{"formula": "AgBiCr4O14", "sg": "I4", "xc": "r²SCAN", "powder SHG coefficient [pm/V]": 5.39, "d_max for E(2ω) ∥ E(ω) [pm/V]": 10.2, "Miller's rule coefficient Δ [pm/V]": 0.095}
{"formula": "Ga2Te3", "sg": "Cc", "xc": "r²SCAN", "powder SHG coefficient [pm/V]": 149, "d_max for E(2ω) ∥ E(ω) [pm/V]": 293, "Miller's rule coefficient Δ [pm/V]": 0.208}
{"formula": "27R-SiC", "sg": "R3m", "xc": "r²SCAN", "powder SHG coefficient [pm/V]": 5.91, "d_max for E(2ω) ∥ E(ω) [pm/V]": 9.41, "Miller's rule coefficient Δ [pm/V]": 0.033}
{"formula": "Mg2SeS", "sg": "P3m1", "xc": "r²SCAN", "powder SHG coefficient [pm/V]": 0.94, "d_max for E(2ω) ∥ E(ω) [pm/V]": 1.10, "Miller's rule coefficient Δ [pm/V]": 0.035}
{"formula": "YInWO6", "sg": "P42nm", "xc": "r²SCAN", "powder SHG coefficient [pm/V]": 3.53, "d_max for E(2ω) ∥ E(ω) [pm/V]": 4.20, "Miller's rule coefficient Δ [pm/V]": 0.071}
{"formula": "Cu2InAlSe2S2", "sg": "C2", "xc": "r²SCAN", "powder SHG coefficient [pm/V]": 22.4, "d_max for E(2ω) ∥ E(ω) [pm/V]": 39.6, "Miller's rule coefficient Δ [pm/V]": 0.076}
{"formula": "GaTaO4", "sg": "Pnc2", "xc": "r²SCAN", "powder SHG coefficient [pm/V]": 1.07, "d_max for E(2ω) ∥ E(ω) [pm/V]": 2.32, "Miller's rule coefficient Δ [pm/V]": 0.021}
{"formula": "Zn7P10", "sg": "Fdd2", "xc": "r²SCAN", "powder SHG coefficient [pm/V]": 5.08, "d_max for E(2ω) ∥ E(ω) [pm/V]": 8.81, "Miller's rule coefficient Δ [pm/V]": 0.004}